ordered Ba0.5Sr0.5SnTe2 (P2/m, No. 10) / PBEsol / cell volume V (8 atoms): 282.5 Å³
YMn2Ge2 (I4/mmm) / r2SCAN / volume of the unit cell (Z = 2): 181.4 Å³
gamma-InSe / LDA / cell volume (hexagonal axes): 338.5 Å³ / number of atoms in the cell: 12
MoV8Ge (P2/m, No. 10) / r2SCAN / unit cell volume (Z = 1): 135.6 Å³ / volume per atom: 13.56 Å³
Ni3Co3Fe2 (P-4m2, No. 115) / MEAM (force field) / volume of the conventional unit cell (Z = 1): 90.31 Å³
Sn2Te3 (C2/m, No. 12) / r²SCAN+rVV10 / unit cell volume: 317.7 Å³ / number of atoms in the cell: 10
Cd2Zn3Se3Te2 (Cm) / PBEsol / unit cell volume: 535.2 Å³ / number of atoms in the cell: 20 / volume per atom: 26.76 Å³
TiHfN2 (C2/m, No. 12) / r2SCAN / unit-cell volume: 170.7 Å³ / number of formula units Z: 4
WMoTe4 (Amm2) / r²SCAN+rVV10 / unit cell volume: 317.2 Å³ / number of formula units Z: 2
VO2 (P21/c, No. 14) / r²SCANh / unit cell volume (12 atoms): 131.0 Å³
ordered Hf0.75Ti0.25O2 (R-3m, No. 166) / HSE06 / unit cell volume (hexagonal axes): 367.6 Å³ / number of atoms in the cell: 36
AgNi2Sn (F-43m) / SCAN / volume of the conventional unit cell: 230.4 Å³ / number of formula units Z: 4
NaCs2SbCl6 double perovskite / PBEsol / unit cell volume (40 atoms): 1229 Å³
Mo2NiTlO8 (P-3m1, No. 164) / r²SCAN+U / cell volume V: 184.6 Å³ / number of formula units Z: 1
Cu4Mo (I4/m, No. 87) / r²SCAN+rVV10 / volume of the conventional unit cell: 122.6 Å³ / number of formula units Z: 2
YSH (P63/mmc) / PET-OMat-S (machine-learned potential) / unit-cell volume (6 atoms): 91.12 Å³ / volume per atom: 15.19 Å³
MgCoF4 (Cmmm, No. 65) / PBE / unit cell volume (Z = 2): 141.1 Å³
C2H6SeSCl2 (P21, No. 4) / r²SCAN+rVV10 / unit cell volume (Z = 2): 331.0 Å³
Li4S3OH4 (Pm, No. 6) / HSE06 / volume of the unit cell (12 atoms): 161.5 Å³
CuSr2O2I (R-3m, No. 166) / optB88-vdW / cell volume (hexagonal axes): 427.1 Å³ / number of atoms in the cell: 18
GeP (C2/m, No. 12) / MACE-MPA-0+D3(BJ) (machine-learned potential) / cell volume: 497.5 Å³ / number of formula units Z: 12
OsRu3Ba11KH24O3F (Pm, No. 6) / r2SCAN / conventional cell volume: 644.2 Å³ / number of formula units Z: 1
RuZnLaSrO6 (Pc, No. 7) / r2SCAN / volume of the unit cell: 247.6 Å³ / number of formula units Z: 2
CdHf2C (R3m, No. 160) / HSE06 / unit cell volume (hexagonal axes, 12 atoms): 213.1 Å³